In3GaSb4 in I-42m, #121 | r2SCAN+rVV10 | per-axis rms displacement of In atoms from equilibrium at 0 K: 0.043 Å | per-axis rms displacement of Ga atoms from equilibrium at 0 K: 0.047 Å | per-axis rms displacement of Sb atoms from equilibrium at 0 K: 0.040 Å
NiNb2O6 in P321, #150 | r2SCAN+U | logarithmic volume derivative of the magnetic moment: 0.03 | bulk modulus −V(∂P/∂V): 195 GPa